Simulation summary

NbS4W (P-6m2) by PBE+D3(BJ) -> unit cell volume 108.0 Å³, number of atoms in the cell 6
Au4BiPd3 (I4/mmm) by DFT (r2SCAN) -> unit-cell volume 283.5 Å³, number of formula units Z 2
AsBa4BiO8 (Cmmm) by MACE-MPA-0 (machine-learned potential) -> cell volume (28 atoms) 489.2 Å³, volume per atom 17.47 Å³
scandium monogermanide (P63/mmc) by DFT (PBEsol) -> conventional cell volume 81.80 Å³, number of formula units Z 2
Co3Ru2 (P4/mmm) by BEEF-vdW (remark: doubtful) -> unit cell volume (Z = 2) 121.5 Å³
ordered RbCu3Sn0.5Ge0.5 (R3m) by DFT (r2SCAN) -> unit cell volume (hexagonal axes, 30 atoms) 653.3 Å³
Pd5PtAg2 (Immm) by r2SCAN+D3(BJ)-ATM -> unit cell volume (Z = 2) 244.5 Å³
RhSnTa4 (I422) by MACE-MPA-0 (machine-learned potential) -> unit cell volume (12 atoms) 222.6 Å³
AlBaGa4Zn2 (Immm) by PET-MAD-S 1.6 (machine-learned potential) -> volume of the conventional unit cell (16 atoms) 321.0 Å³, volume per atom 20.06 Å³
Pt2Se3Te3Zr (Cm) by rVV10 -> unit-cell volume (18 atoms) 459.1 Å³
Y2PtCuAl4 (Amm2) by DFT (r2SCAN) -> cell volume 296.2 Å³, number of formula units Z 2
InY3Zn2 (P4/mmm) by GAM -> conventional cell volume (Z = 1) 148.7 Å³
LuN2Sc (C2/m) by hybrid DFT (HSE06) -> conventional cell volume 297.7 Å³, number of atoms in the cell 24
CaMg5La2 (I4/mmm) by DFT (r2SCAN) -> cell volume (Z = 2) 461.6 Å³, volume per atom 28.85 Å³
ReY3 (Pnma) by DFT (r2SCAN) -> unit-cell volume 433.9 Å³, number of atoms in the cell 16
W18O49 (P2/m) by HSE06+D3 -> volume of the conventional unit cell (67 atoms) 865.6 Å³
TaNbWMo (P4/nmm) by DFT (r2SCAN) -> cell volume V (8 atoms) 134.1 Å³
CoSb2Te4 (R-3m) by rev-vdW-DF2 -> volume of the unit cell (hexagonal axes) 577.1 Å³, number of formula units Z 3
Cu2MgMnS4 (I-42m) by DFT (r2SCAN) -> conventional cell volume (Z = 2) 308.6 Å³, volume per atom 19.29 Å³
GdCuSi2 (Cmcm) by DFT (r2SCAN) -> cell volume 272.8 Å³, number of formula units Z 4, volume per atom 17.05 Å³
δ-caesium lead triiodide (Pnma) by hybrid DFT (HSE06) -> unit cell volume 942.0 Å³, number of atoms in the cell 20, volume per atom 47.10 Å³
zinc telluride by r2SCAN+rVV10 -> volume of the unit cell (8 atoms) 225.0 Å³
As2AuCuSr4 (I4mm) by SevenNet-l3i5 (machine-learned potential) -> unit cell volume 906.0 Å³, number of formula units Z 4
KTeF5 (P4/nmm) by DFT (r2SCAN) -> unit cell volume 230.0 Å³, number of atoms in the cell 14
Cu2O5Si2 (Aea2) by r2SCAN+U+rVV10 -> unit cell volume 484.9 Å³, number of formula units Z 4, volume per atom 13.47 Å³
Sr4TeSe3 (R-3m) by DFT (r2SCAN) -> cell volume V (hexagonal axes) 779.6 Å³, number of formula units Z 3
Ra2BaMoO6 (C2/m) by DFT (r2SCAN) -> cell volume 349.2 Å³, number of formula units Z 2
Se6SnW2 (P3) by r2SCAN+rVV10 -> cell volume 1264 Å³, number of formula units Z 6
MgO4SrTi (P4/nmm) by DFT (r2SCAN) -> unit-cell volume 167.6 Å³, number of formula units Z 2
OSTi (P213) by DFT (LDA) -> unit cell volume (Z = 4) 151.4 Å³, volume per atom 12.62 Å³
B2 NiMn (Pm-3m) by DFT (PBEsol) -> volume of the unit cell 23.58 Å³, number of formula units Z 1
BaCdGe (P-6m2) by DFT (r2SCAN) -> cell volume (3 atoms) 92.46 Å³, volume per atom 30.82 Å³